r2SCAN with spin–orbit coupling gives holes in ZrTi2Pt4Sb4 in I-42m (remark: The undoped crystal's own electrons and holes change the coefficient by 10 μV/K or more up to 10¹⁹ per cm³ at 900 K, and the second set's often at heavier doping and lower temperature too. Those values hang on the gap, and on giving electrons and holes the same relaxation time. HSE06 gives these bands a gap of 1.40 eV) a Seebeck coefficient at 900 K (doping 1e+18 per cm³) of 257 μV/K, a Seebeck coefficient at 900 K (doping 1e+19 per cm³) of 549 μV/K, a Seebeck coefficient at 900 K (doping 1e+20 per cm³) of 374 μV/K and a Seebeck coefficient at 900 K (doping 1e+21 per cm³) of 188 μV/K.

r2SCAN with spin–orbit coupling gives electron carriers in monoclinic ordered GeTe0.5S0.5 in P21/m, no. 11 (remark: The undoped crystal's own electrons and holes change the coefficient by 10 μV/K or more up to 10¹⁸ per cm³ at 600 K and up to 10¹⁹ at 900 K, and the second set's often at heavier doping and lower temperature too. Those values, of which some even have their sign reversed, hang on the gap, and on giving electrons and holes the same relaxation time. r2SCAN usually makes a gap too narrow. HSE06 gives these bands a gap of 0.83 eV) a Seebeck coefficient at 900 K (doping 1e+19 per cm³) of -371 μV/K, a Seebeck coefficient at 900 K (doping 1e+20 per cm³) of -290 μV/K and a Seebeck coefficient at 900 K (doping 1e+21 per cm³) of -153 μV/K.

r2SCAN with spin–orbit coupling gives electron carriers in tetragonal BaSe2S in P-421m, no. 113 a Seebeck coefficient at 900 K (doping 1e+18 per cm³) of -636 μV/K, a Seebeck coefficient at 900 K (doping 1e+19 per cm³) of -444 μV/K, a Seebeck coefficient at 900 K (doping 1e+20 per cm³) of -255 μV/K and a Seebeck coefficient at 900 K (doping 1e+21 per cm³) of -119 μV/K.

HSE06 with spin–orbit coupling gives electron carriers in cubic ordered Cd0.75Zn0.25Te in P-43m, no. 215 a Seebeck coefficient at 900 K (doping 1e+18 per cm³) of -355 μV/K and a Seebeck coefficient at 900 K (doping 1e+19 per cm³) of -173 μV/K.

r2SCAN with spin–orbit coupling predicts that holes in Rb2H7P3O9 in P-1 (remark: The holes are so heavy that they may hop rather than move in bands, which the calculation assumes) has a Seebeck coefficient at 900 K (doping 1e+18 per cm³) of 829 μV/K, a Seebeck coefficient at 900 K (doping 1e+19 per cm³) of 631 μV/K, a Seebeck coefficient at 900 K (doping 1e+20 per cm³) of 432 μV/K and a Seebeck coefficient at 900 K (doping 1e+21 per cm³) of 232 μV/K.

HSE06 with spin–orbit coupling gives p-type conduction in tetragonal Rb3TiF7 in P4/mbm, no. 127 (remark: The holes are so heavy that they may hop rather than move in bands, which the calculation assumes) a Seebeck coefficient at 900 K (doping 1e+18 per cm³) of 872 μV/K, a Seebeck coefficient at 900 K (doping 1e+19 per cm³) of 674 μV/K, a Seebeck coefficient at 900 K (doping 1e+20 per cm³) of 475 μV/K and a Seebeck coefficient at 900 K (doping 1e+21 per cm³) of 275 μV/K.

HSE06 with spin–orbit coupling gives electron carriers in monoclinic NaSCN·2H2O in C2/c, no. 15 a Seebeck coefficient at 900 K (doping 1e+18 per cm³) of -620 μV/K, a Seebeck coefficient at 900 K (doping 1e+19 per cm³) of -423 μV/K, a Seebeck coefficient at 900 K (doping 1e+20 per cm³) of -236 μV/K and a Seebeck coefficient at 900 K (doping 1e+21 per cm³) of -101 μV/K.

HSE06 with spin–orbit coupling predicts that holes in NaZnZr2F11 in C2/m has a Seebeck coefficient at 900 K (doping 1e+18 per cm³) of 803 μV/K, a Seebeck coefficient at 900 K (doping 1e+19 per cm³) of 604 μV/K, a Seebeck coefficient at 900 K (doping 1e+20 per cm³) of 406 μV/K and a Seebeck coefficient at 900 K (doping 1e+21 per cm³) of 208 μV/K.

HSE06 with spin–orbit coupling gives electrons in Cu3PO4 in P-43m a Seebeck coefficient at 900 K (doping 1e+18 per cm³) of -529 μV/K, a Seebeck coefficient at 900 K (doping 1e+19 per cm³) of -340 μV/K and a Seebeck coefficient at 900 K (doping 1e+20 per cm³) of -157 μV/K.

r2SCAN with spin–orbit coupling gives p-type conduction in rhombohedral KH3F4 in R-3c, no. 167 (remark: The holes are so heavy that they may hop rather than move in bands, which the calculation assumes) a Seebeck coefficient at 900 K (doping 1e+18 per cm³) of 966 μV/K, a Seebeck coefficient at 900 K (doping 1e+19 per cm³) of 768 μV/K, a Seebeck coefficient at 900 K (doping 1e+20 per cm³) of 570 μV/K and a Seebeck coefficient at 900 K (doping 1e+21 per cm³) of 371 μV/K.

r2SCAN with spin–orbit coupling gives p-type conduction in monoclinic ordered Mg0.5Zn0.5SO4 in P21/c, no. 14 a Seebeck coefficient at 900 K (doping 1e+18 per cm³) of 856 μV/K, a Seebeck coefficient at 900 K (doping 1e+19 per cm³) of 657 μV/K, a Seebeck coefficient at 900 K (doping 1e+20 per cm³) of 459 μV/K and a Seebeck coefficient at 900 K (doping 1e+21 per cm³) of 259 μV/K.

HSE06 with spin–orbit coupling gives electron carriers in tetragonal BaPd2P4 in I4/mmm, no. 139 a Seebeck coefficient at 900 K (doping 1e+18 per cm³) of 37 μV/K, a Seebeck coefficient at 900 K (doping 1e+19 per cm³) of 37 μV/K, a Seebeck coefficient at 900 K (doping 1e+20 per cm³) of 35 μV/K and a Seebeck coefficient at 900 K (doping 1e+21 per cm³) of -10 μV/K.

r2SCAN with spin–orbit coupling predicts that electron carriers in monoclinic SiSe2 (silicon diselenide) in P21/c, no. 14 has a Seebeck coefficient at 900 K (doping 1e+18 per cm³) of -713 μV/K, a Seebeck coefficient at 900 K (doping 1e+19 per cm³) of -515 μV/K, a Seebeck coefficient at 900 K (doping 1e+20 per cm³) of -317 μV/K and a Seebeck coefficient at 900 K (doping 1e+21 per cm³) of -129 μV/K.

r2SCAN with spin–orbit coupling gives holes in RhSnTe in P21/c (remark: The undoped crystal's own electrons and holes change the coefficient by 10 μV/K or more up to 10¹⁸ per cm³ at 300 K, up to 10¹⁹ at 600 K and up to 10²⁰ at 900 K, and the second set's often at heavier doping and lower temperature too. Those values hang on the gap, and on giving electrons and holes the same relaxation time. r2SCAN usually makes a gap too narrow. HSE06 gives these bands a gap of 0.49 eV) a Seebeck coefficient at 900 K (doping 1e+18 per cm³) of 24 μV/K, a Seebeck coefficient at 900 K (doping 1e+19 per cm³) of 75 μV/K, a Seebeck coefficient at 900 K (doping 1e+20 per cm³) of 240 μV/K and a Seebeck coefficient at 900 K (doping 1e+21 per cm³) of 124 μV/K.

r2SCAN with spin–orbit coupling predicts that holes in alpha-Sr2V2O7 in P-1 (remark: The holes are so heavy that they may hop rather than move in bands, which the calculation assumes) has a Seebeck coefficient at 900 K (doping 1e+18 per cm³) of 859 μV/K, a Seebeck coefficient at 900 K (doping 1e+19 per cm³) of 660 μV/K, a Seebeck coefficient at 900 K (doping 1e+20 per cm³) of 462 μV/K and a Seebeck coefficient at 900 K (doping 1e+21 per cm³) of 263 μV/K.

r2SCAN with spin–orbit coupling predicts that p-type conduction in cubic ordered Mg0.25Cd0.75Se in P-43m, no. 215 has a Seebeck coefficient at 900 K (doping 1e+18 per cm³) of 711 μV/K, a Seebeck coefficient at 900 K (doping 1e+19 per cm³) of 513 μV/K, a Seebeck coefficient at 900 K (doping 1e+20 per cm³) of 319 μV/K and a Seebeck coefficient at 900 K (doping 1e+21 per cm³) of 153 μV/K.